| Formula | Symmetry | Method | Result |
|---|---|---|---|
| Ge3 Pt2 Y3 | Cmcm | DFT-r2SCAN | E_above_hull 0.0 meV/atom; atomisation energy per atom 5.59 eV per atom; N(E$_{F}$) 0.24 per eV per atom; γ$_{band}$ 4.48 mJ/(mol K²); density 8.90 g/cm³; formation energy with SOC -1.165 eV per atom |
| Ge3 Pt1 Sr3 | C2/m | DFT-r2SCAN | E_above_hull 57 meV/atom; atomisation energy per atom 4.03 eV per atom; N(E$_{F}$) 0.35 per eV per atom; γ$_{band}$ 5.74 mJ/(mol K²); density 6.16 g/cm³; formation energy with SOC -0.776 eV per atom |
| Ag6InAl2 | C2/c | DFT-r2SCAN | E_above_hull 73 meV/atom; atomisation energy per atom 2.97 eV per atom; N(E$_{F}$) 0.27 per eV per atom; γ$_{band}$ 5.76 mJ/(mol K²); density 8.63 g/cm³ |
| Hf1 Nb1 Ti3 | P$\bar{1}$ | DFT-r2SCAN | E_above_hull 81 meV/atom; atomisation energy per atom 5.30 eV per atom; N(E$_{F}$) 1.16 per eV per atom; γ$_{band}$ 13.70 mJ/(mol K²); density 7.47 g/cm³; formation energy with SOC 0.068 eV per atom |
| Mg6RhCu2 | P-3m1 | DFT-r2SCAN | E_above_hull 107 meV/atom; atomisation energy per atom 2.72 eV per atom; N(E$_{F}$) 0.36 per eV per atom; γ$_{band}$ 7.65 mJ/(mol K²); density 4.06 g/cm³ |
| Bi2 P2 Pd7 Sr1 | C2/m | DFT-r2SCAN | E_above_hull 101 meV/atom; atomisation energy per atom 4.00 eV per atom; N(E$_{F}$) 0.40 per eV per atom; γ$_{band}$ 11.3 mJ/(mol K²); density 9.23 g/cm³; formation energy with SOC -0.484 eV per atom |
| Ce1 H6 Na1 Rh1 | F$\bar{4}$3m | DFT-r2SCAN | E_above_hull 0.0 meV/atom; atomisation energy per atom 3.24 eV per atom; N(E$_{F}$) 0.29 per eV per atom; γ$_{band}$ 6.03 mJ/(mol K²); density 4.71 g/cm³ |
| Ca4 Pd4 Si3 | C2/c | DFT-r2SCAN | E_above_hull 0.0 meV/atom; atomisation energy per atom 4.37 eV per atom; N(E$_{F}$) 0.35 per eV per atom; γ$_{band}$ 9.0 mJ/(mol K²); density 5.09 g/cm³ |
| Ag1 Cl4 Cs1 Cu1 | P2$_{1}$/m | r²SCAN+rVV10 | E_above_hull 69 meV/atom; atomisation energy per atom 3.08 eV per atom; N(E$_{F}$) 0.21 per eV per atom; γ$_{band}$ 3.43 mJ/(mol K²); density 4.02 g/cm³ |
| La2SnAs | Cmcm | r²SCAN+rVV10 | E_above_hull 20 meV/atom; atomisation energy per atom 5.11 eV per atom; N(E$_{F}$) 0.50 per eV per atom; γ$_{band}$ 4.76 mJ/(mol K²); density 6.35 g/cm³; formation energy with SOC -1.372 eV per atom |
| O5 P1 Pt1 | C2/c | DFT-r2SCAN | E_above_hull 108 meV/atom; atomisation energy per atom 4.62 eV per atom; N(E$_{F}$) 0.22 per eV per atom; γ$_{band}$ 3.64 mJ/(mol K²); density 6.34 g/cm³; formation energy with SOC -1.316 eV per atom |
| Co4 Ge6 Mn1 | I$\bar{4}$2m | DFT-r2SCAN | E_above_hull 66 meV/atom; atomisation energy per atom 4.20 eV per atom; N(E$_{F}$) 0.28 per eV per atom; γ$_{band}$ 7.3 mJ/(mol K²); density 7.61 g/cm³ |
| NbFeGa | P-62m | DFT-r2SCAN | E_above_hull 142 meV/atom; atomisation energy per atom 4.81 eV per atom; N(E$_{F}$) 0.40 per eV per atom; γ$_{band}$ 2.82 mJ/(mol K²); density 8.34 g/cm³ |
| Cu3 Pd3 Pt1 | R$\bar{3}$ | DFT-r2SCAN | E_above_hull 31 meV/atom; atomisation energy per atom 4.33 eV per atom; N(E$_{F}$) 0.83 per eV per atom; γ$_{band}$ 13.72 mJ/(mol K²); density 12.3 g/cm³; formation energy with SOC -0.094 eV per atom |
| RhPt3Bi4 | P2/m | DFT-r2SCAN | E_above_hull 5 meV/atom; atomisation energy per atom 4.20 eV per atom; N(E$_{F}$) 0.44 per eV per atom; γ$_{band}$ 8.32 mJ/(mol K²); density 14.04 g/cm³; formation energy with SOC -0.138 eV per atom |
| Ga2Sn3 | I4/mmm | DFT-r2SCAN | E_above_hull 230 meV/atom; atomisation energy per atom 2.86 eV per atom; N(E$_{F}$) 0.45 per eV per atom; γ$_{band}$ 5.35 mJ/(mol K²); density 6.95 g/cm³; formation energy with SOC 0.234 eV per atom |
| In1 Np3 Rb4 S8 | R$\bar{3}$m | r²SCAN+rVV10 | E_above_hull 40 meV/atom; atomisation energy per atom 4.53 eV per atom; N(E$_{F}$) 0.16 per eV per atom; γ$_{band}$ 6.1 mJ/(mol K²); density 5.29 g/cm³; formation energy with SOC -1.658 eV per atom |
| Ag1 Pd1 Zn1 Zr1 | F$\bar{4}$3m | DFT-r2SCAN | E_above_hull 100 meV/atom; atomisation energy per atom 3.88 eV per atom; N(E$_{F}$) 0.69 per eV per atom; γ$_{band}$ 6.52 mJ/(mol K²); density 9.07 g/cm³ |
| Ba2Pt4CuSn3 | P-4m2 | DFT-r2SCAN | E_above_hull 63 meV/atom; atomisation energy per atom 4.77 eV per atom; N(E$_{F}$) 0.50 per eV per atom; γ$_{band}$ 11.9 mJ/(mol K²); density 10.51 g/cm³; formation energy with SOC -0.694 eV per atom |
| Ba1 In12 Ir4 | Im$\bar{3}$m | DFT-r2SCAN | E_above_hull 102 meV/atom; atomisation energy per atom 3.75 eV per atom; N(E$_{F}$) 0.49 per eV per atom; γ$_{band}$ 19.7 mJ/(mol K²); density 6.96 g/cm³; formation energy with SOC -0.261 eV per atom |
| As1 Co4 Ge3 La2 | P4mm | DFT-r2SCAN | E_above_hull 60 meV/atom; atomisation energy per atom 4.72 eV per atom; N(E$_{F}$) 0.60 per eV per atom; γ$_{band}$ 14.0 mJ/(mol K²); density 7.78 g/cm³ |
| Ru6 Sc5 Si1 | Immm | DFT-r2SCAN | E_above_hull 19 meV/atom; atomisation energy per atom 5.82 eV per atom; N(E$_{F}$) 0.52 per eV per atom; γ$_{band}$ 14.8 mJ/(mol K²); density 7.66 g/cm³ |
| Al4 Au3 Pd1 Y2 | P$\bar{4}$m2 | DFT-r2SCAN | E_above_hull 16 meV/atom; atomisation energy per atom 4.53 eV per atom; N(E$_{F}$) 0.44 per eV per atom; γ$_{band}$ 10.5 mJ/(mol K²); density 8.52 g/cm³; formation energy with SOC -0.857 eV per atom |
| Ca2LaHfAs4 | P2/m | r²SCAN+rVV10 | E_above_hull 108 meV/atom; atomisation energy per atom 4.81 eV per atom; N(E$_{F}$) 0.50 per eV per atom; γ$_{band}$ 9.44 mJ/(mol K²); density 5.73 g/cm³; formation energy with SOC -1.360 eV per atom |